r2SCAN run on TiAu2Zn (Fm-3m) finished: average atomic basin volume of titanium from Bader analysis = 9.9 Å^3, average atomic basin volume of gold from Bader analysis = 21.4 Å^3, average atomic basin volume of zinc from Bader analysis = 12.1 Å^3
r2SCAN run on Ta14NbIr (Cmmm) finished: average atomic basin volume of tantalum from Bader analysis = 17.4 Å^3, average atomic basin volume of niobium from Bader analysis = 16.2 Å^3, average atomic basin volume of iridium from Bader analysis = 23.2 Å^3
r2SCAN run on Ca2BiScO6 (P2_1/c) finished: average atomic basin volume of calcium from Bader analysis = 11.8 Å^3, average atomic basin volume of bismuth from Bader analysis = 12.2 Å^3, average atomic basin volume of scandium from Bader analysis = 8.3 Å^3, average atomic basin volume of oxygen from Bader analysis = 14.1 Å^3
r²SCAN+rVV10 run on La6Co2Pd (P-31m) finished: average atomic basin volume of lanthanum from Bader analysis = 34.6 Å^3, average atomic basin volume of cobalt from Bader analysis = 23.9 Å^3, average atomic basin volume of palladium from Bader analysis = 31.5 Å^3
r²SCAN+U run on Ca6AlCr3Si6O24 (C2/c) finished: average atomic basin volume of calcium from Bader analysis = 10.9 Å^3, average atomic basin volume of aluminum from Bader analysis = 3.3 Å^3, average atomic basin volume of chromium from Bader analysis = 7.7 Å^3, average atomic basin volume of silicon from Bader analysis = 2.9 Å^3, average atomic basin volume of oxygen from Bader analysis = 13.3 Å^3
r2SCAN run on PtInAl (Pnma) finished: average atomic basin volume of platinum from Bader analysis = 28.7 Å^3, average atomic basin volume of indium from Bader analysis = 17.5 Å^3, average atomic basin volume of aluminum from Bader analysis = 6.9 Å^3
r2SCAN run on ScZr2Al2 (P4/mbm) finished: average atomic basin volume of scandium from Bader analysis = 14.0 Å^3, average atomic basin volume of zirconium from Bader analysis = 20.3 Å^3, average atomic basin volume of aluminum from Bader analysis = 24.7 Å^3
r2SCAN run on Eu5SiO4Cl6 (C2/c) finished: average atomic basin volume of europium from Bader analysis = 19.6 Å^3, average atomic basin volume of silicon from Bader analysis = 2.8 Å^3, average atomic basin volume of oxygen from Bader analysis = 15.7 Å^3, average atomic basin volume of chlorine from Bader analysis = 28.7 Å^3
r2SCAN run on Y2Rh3Au (R-3m) finished: average atomic basin volume of yttrium from Bader analysis = 15.0 Å^3, average atomic basin volume of rhodium from Bader analysis = 19.5 Å^3, average atomic basin volume of gold from Bader analysis = 21.1 Å^3
r2SCAN run on Y2CTe (R3m) finished: average atomic basin volume of yttrium from Bader analysis = 15.5 Å^3, average atomic basin volume of carbon from Bader analysis = 22.3 Å^3, average atomic basin volume of tellurium from Bader analysis = 36.4 Å^3
r2SCAN run on CsZnF4 (C2/c) finished: average atomic basin volume of cesium from Bader analysis = 32.8 Å^3, average atomic basin volume of zinc from Bader analysis = 7.5 Å^3, average atomic basin volume of fluorine from Bader analysis = 14.4 Å^3
r²SCAN+rVV10 run on Ba6Ag2Al (Fmmm) finished: average atomic basin volume of barium from Bader analysis = 42.1 Å^3, average atomic basin volume of silver from Bader analysis = 44.7 Å^3, average atomic basin volume of aluminum from Bader analysis = 49.0 Å^3
r2SCAN run on LiSr2NH2 (Pnma) finished: average atomic basin volume of lithium from Bader analysis = 4.3 Å^3, average atomic basin volume of strontium from Bader analysis = 19.8 Å^3, average atomic basin volume of nitrogen from Bader analysis = 23.8 Å^3, average atomic basin volume of hydrogen from Bader analysis = 16.4 Å^3
r²SCAN+U run on CrWO4 (Cmmm) finished: average atomic basin volume of chromium from Bader analysis = 7.8 Å^3, average atomic basin volume of tungsten from Bader analysis = 9.7 Å^3, average atomic basin volume of oxygen from Bader analysis = 11.7 Å^3
r2SCAN run on YMgB14 (Imma) finished: average atomic basin volume of yttrium from Bader analysis = 13.8 Å^3, average atomic basin volume of magnesium from Bader analysis = 4.4 Å^3, average atomic basin volume of boron from Bader analysis = 8.0 Å^3
r²SCAN+rVV10 run on W3MoTe4Se4 (P3m1) finished: average atomic basin volume of tungsten from Bader analysis = 15.8 Å^3, average atomic basin volume of molybdenum from Bader analysis = 14.4 Å^3, average atomic basin volume of tellurium from Bader analysis = 28.5 Å^3, average atomic basin volume of selenium from Bader analysis = 25.2 Å^3